DFT results

- C14H14CdN6O3S2 [C2/c]: r2SCAN+rVV10 shifted to the HSE06 gap long-wavelength limit of the optical refractive index n∞ 1.81, high-frequency dielectric constant ε∞ 3.26, index of refraction at 589 nm 1.85, Δn(λ → ∞) 0.373, refractive-index anisotropy at 589 nm 0.411, Abbe coefficient 23
- ZnC2S2O6F6 [R-3]: r2SCAN+rVV10 shifted to the HSE06 gap long-wavelength limit of the optical refractive index n∞ 1.54, high-frequency dielectric constant ε∞ 2.36, index of refraction at 589 nm 1.55, Δn(λ → ∞) 0.048, refractive-index anisotropy at 589 nm 0.049, Abbe coefficient 81
- Rb2NaLaBr6 [P2_1/c]: r2SCAN+rVV10 shifted to the HSE06 gap long-wavelength limit of the optical refractive index n∞ 1.71, high-frequency dielectric constant ε∞ 2.91, index of refraction at 589 nm 1.74, Δn(λ → ∞) 0.006, refractive-index anisotropy at 589 nm 0.006, Abbe coefficient 36
- Mg5Se4S [Immm]: r2SCAN shifted to the HSE06 gap long-wavelength limit of the optical refractive index n∞ 2.38, high-frequency dielectric constant ε∞ 5.68, index of refraction at 589 nm 2.49, Δn(λ → ∞) 0.001, refractive-index anisotropy at 589 nm 0.001, photon energy hν at the 1 per micron onset of direct absorption 3.82 eV
- YBiO4 [P2/c]: r2SCAN shifted to the HSE06 gap long-wavelength limit of the optical refractive index n∞ 2.25, high-frequency dielectric constant ε∞ 5.07, index of refraction at 589 nm 2.44, Δn(λ → ∞) 0.115, refractive-index anisotropy at 589 nm 0.136, photon energy hν at the 1 per micron onset of direct absorption 2.27 eV
- Sr2ScGaTe5 [Cmc2_1]: r2SCAN+rVV10 shifted to the HSE06 gap long-wavelength limit of the optical refractive index n∞ 2.88, high-frequency dielectric constant ε∞ 8.28, index of refraction at 589 nm 3.28, Δn(λ → ∞) 0.134, refractive-index anisotropy at 589 nm 0.272, photon energy hν at the 1 per micron onset of direct absorption 1.35 eV
- KH7C3O3 [C2/m]: r2SCAN+rVV10 shifted to the HSE06 gap long-wavelength limit of the optical refractive index n∞ 1.59, high-frequency dielectric constant ε∞ 2.51, index of refraction at 589 nm 1.60, Δn(λ → ∞) 0.029, refractive-index anisotropy at 589 nm 0.031, Abbe coefficient 66
- LiScP2O7 [P2_1]: r2SCAN shifted to the HSE06 gap long-wavelength limit of the optical refractive index n∞ 1.60, high-frequency dielectric constant ε∞ 2.57, index of refraction at 589 nm 1.62, Δn(λ → ∞) 0.022, refractive-index anisotropy at 589 nm 0.023, Abbe coefficient 66
- Rb2PbHgO4 [C2]: r2SCAN shifted to the HSE06 gap long-wavelength limit of the optical refractive index n∞ 1.99, high-frequency dielectric constant ε∞ 3.95, index of refraction at 589 nm 2.10, Δn(λ → ∞) 0.240, refractive-index anisotropy at 589 nm 0.255, photon energy hν at the 1 per micron onset of direct absorption 2.82 eV
- CuMgMn3O8 [C2/m]: r2SCAN+U shifted to the HSE06 gap long-wavelength limit of the optical refractive index n∞ 2.18, high-frequency dielectric constant ε∞ 4.77, index of refraction at 589 nm 2.28, Δn(λ → ∞) 0.321, refractive-index anisotropy at 589 nm 0.390, photon energy hν at the 1 per micron onset of direct absorption 3.05 eV
- CsRb2Tl3Cl6 [C2/m]: r2SCAN+rVV10 shifted to the HSE06 gap long-wavelength limit of the optical refractive index n∞ 1.79, high-frequency dielectric constant ε∞ 3.21, index of refraction at 589 nm 1.83, Δn(λ → ∞) 0.008, refractive-index anisotropy at 589 nm 0.008, Abbe coefficient 27
- UTe2Cl2 [C2/m]: r2SCAN+rVV10 shifted to the HSE06 gap long-wavelength limit of the optical refractive index n∞ 3.17, high-frequency dielectric constant ε∞ 10.0, index of refraction at 589 nm 2.96, Δn(λ → ∞) 0.893, refractive-index anisotropy at 589 nm 1.867, photon energy hν at the 1 per micron onset of direct absorption 0.84 eV
- RbPbTaS4 [P2_1/m]: r2SCAN+rVV10 shifted to the HSE06 gap long-wavelength limit of the optical refractive index n∞ 2.35, high-frequency dielectric constant ε∞ 5.53, index of refraction at 589 nm 2.51, Δn(λ → ∞) 0.148, refractive-index anisotropy at 589 nm 0.198, Abbe coefficient 11
- Ba2Zn2As3 [C2/m]: r2SCAN+rVV10 shifted to the HSE06 gap long-wavelength limit of the optical refractive index n∞ 3.38, high-frequency dielectric constant ε∞ 11.4, index of refraction at 589 nm 3.83, Δn(λ → ∞) 0.171, refractive-index anisotropy at 589 nm 0.341, photon energy hν at the 1 per micron onset of direct absorption 1.04 eV
- ZnTiNb2O8 [P2]: r2SCAN shifted to the HSE06 gap long-wavelength limit of the optical refractive index n∞ 2.30, high-frequency dielectric constant ε∞ 5.28, index of refraction at 589 nm 2.38, Δn(λ → ∞) 0.190, refractive-index anisotropy at 589 nm 0.217, Abbe coefficient 22
- Na3BaSr2As2P [Amm2]: r2SCAN+rVV10 shifted to the HSE06 gap long-wavelength limit of the optical refractive index n∞ 2.73, high-frequency dielectric constant ε∞ 7.44, index of refraction at 589 nm 3.37, Δn(λ → ∞) 0.009, refractive-index anisotropy at 589 nm 0.134, photon energy hν at the 1 per micron onset of direct absorption 1.80 eV
- CsGeSbTe3 [P2_1/m]: r2SCAN+rVV10 shifted to the HSE06 gap long-wavelength limit of the optical refractive index n∞ 3.56, high-frequency dielectric constant ε∞ 12.7, index of refraction at 589 nm 3.77, Δn(λ → ∞) 0.895, refractive-index anisotropy at 589 nm 0.658, photon energy hν at the 1 per micron onset of direct absorption 1.33 eV
- CuPO3F·2H2O [P2_1/c]: r2SCAN+rVV10 shifted to the HSE06 gap long-wavelength limit of the optical refractive index n∞ 1.54, high-frequency dielectric constant ε∞ 2.38, index of refraction at 589 nm 1.56, Δn(λ → ∞) 0.071, refractive-index anisotropy at 589 nm 0.081, Abbe coefficient 43
- HgCdSe2 [Cm]: r2SCAN+rVV10 shifted to the HSE06 gap long-wavelength limit of the optical refractive index n∞ 2.88, high-frequency dielectric constant ε∞ 8.29, index of refraction at 589 nm 2.80, Δn(λ → ∞) 0.035, refractive-index anisotropy at 589 nm 0.021, photon energy hν at the 1 per micron onset of direct absorption 0.71 eV
- Ba2SrRe2N6 [C2/m]: r2SCAN shifted to the HSE06 gap long-wavelength limit of the optical refractive index n∞ 2.28, high-frequency dielectric constant ε∞ 5.19, index of refraction at 589 nm 2.39, Δn(λ → ∞) 0.275, refractive-index anisotropy at 589 nm 0.301, Abbe coefficient 14
- Ba4InIrO8 [Cmmm]: r2SCAN shifted to the HSE06 gap long-wavelength limit of the optical refractive index n∞ 2.14, high-frequency dielectric constant ε∞ 4.56, index of refraction at 589 nm 2.27, Δn(λ → ∞) 0.104, refractive-index anisotropy at 589 nm 0.139, photon energy hν at the 1 per micron onset of direct absorption 1.70 eV
- Ba2In5As5 [Pnma]: r2SCAN+rVV10 shifted to the HSE06 gap long-wavelength limit of the optical refractive index n∞ 3.59, high-frequency dielectric constant ε∞ 12.9, index of refraction at 589 nm 4.28, Δn(λ → ∞) 0.143, refractive-index anisotropy at 589 nm 0.280, photon energy hν at the 1 per micron onset of direct absorption 1.05 eV
- C6H6N2S [P2_1/c]: r2SCAN+rVV10 shifted to the HSE06 gap long-wavelength limit of the optical refractive index n∞ 1.89, high-frequency dielectric constant ε∞ 3.56, index of refraction at 589 nm 1.97, Δn(λ → ∞) 0.414, refractive-index anisotropy at 589 nm 0.486, Abbe coefficient 14
- C13H13Cl2NO [P21]: r2SCAN+rVV10 shifted to the HSE06 gap long-wavelength limit of the optical refractive index n∞ 1.75, high-frequency dielectric constant ε∞ 3.06, index of refraction at 589 nm 1.78, Δn(λ → ∞) 0.090, refractive-index anisotropy at 589 nm 0.103, Abbe coefficient 28